Simulation summary

At the SevenNet-l3i5 (machine-learned potential) level, Mg6GaAl (P4/mmm, #123) shows a unit cell volume of 166.6 Å³ and a number of formula units Z of 1.

According to r²SCAN, LuRu2GeSi (Fmm2, #42) has a conventional cell volume (Z = 4) of 332.8 Å³.